Computed values

formula, space group, theory, result
Zn2SSe, P-4m2, WC, volume of the unit cell 82.90 Å³; number of formula units Z 1; volume per atom 20.73 Å³
Fe2NCl, C2, DFT-PBEsol, conventional cell volume (8 atoms) 100.6 Å³
Na2MnTlF7, Ima2, PBE+U, conventional cell volume 678.0 Å³; number of atoms in the cell 44
MgInAlO4, Imma, BLYP, unit cell volume 336.7 Å³; number of atoms in the cell 28; volume per atom 12.03 Å³